Calculations on Al₂Ru (space group P4/mmm) with r2SCAN yield a cell volume V of 83.04 Å³ and a number of atoms in the cell of 6.

With rev-vdW-DF2, we obtain for cubic HfO₃Pb (space group Pm3̄m) a cell volume V of 70.32 Å³ and a number of atoms in the cell of 5.

Calculations on C₂Ge₂Hf₅Sn (space group R3m) with r2SCAN+SOC yield a cell volume V (hexagonal axes) of 612.1 Å³, a number of atoms in the cell of 30 and a volume per atom of 20.40 Å³.

Calculations on Y6CoZn5 (space group Immm) with r2SCAN yield a cell volume V of 530.6 Å³, a number of formula units Z of 2 and a volume per atom of 22.11 Å³.

Calculations on Zn2SSe (space group R3m) with PBE yield a cell volume V (hexagonal axes) of 263.7 Å³ and a number of formula units Z of 3.

With PBEsol, we obtain for chalcopyrite P₂SnZn (space group I4̄2d) a cell volume V (16 atoms) of 356.6 Å³.

With r2SCAN+rVV10, we obtain for C₆H₂KN₃O₇ (space group P2₁/m) a cell volume V (38 atoms) of 421.4 Å³ and a volume per atom of 11.09 Å³.

With PBE, we obtain for AgPdSiTi (space group F4̄3m) a cell volume V of 249.3 Å³ and a number of formula units Z of 4.